{"compound": "AgCrF₅", "space_group": "C2/c", "method": "r²SCAN", "conventional cell volume [Å³]": 373.5, "number of formula units Z": 4, "volume per atom [Å³]": 13.34}
{"compound": "GdCuOS", "space_group": "P4/nmm", "method": "r²SCAN", "conventional cell volume (8 atoms) [Å³]": 123.7, "volume per atom [Å³]": 15.46}
{"compound": "LBO (LiB₃O₅)", "method": "PBE0", "cell volume [Å³]": 321.1, "number of atoms in the cell": 36}
{"compound": "Bi₁₂GeO₂₀", "space_group": "I23", "method": "AM05", "cell volume (Z = 2) [Å³]": 1055, "volume per atom [Å³]": 15.99}
{"compound": "Hf12TlPbGe4C6", "space_group": "P3", "method": "r²SCAN", "cell volume V (24 atoms) [Å³]": 397.2}
{"compound": "SrCaSb4", "space_group": "P-1", "method": "r²SCAN", "cell volume V [Å³]": 373.0, "number of formula units Z": 2}
{"compound": "ordered Ge₁.₅Si₁.₅N₄", "space_group": "C2", "method": "LDA", "unit-cell volume [Å³]": 288.8, "number of atoms in the cell": 28}
{"compound": "1T-HfSe₂", "method": "optB88-vdW", "unit cell volume [Å³]": 76.82, "number of formula units Z": 1}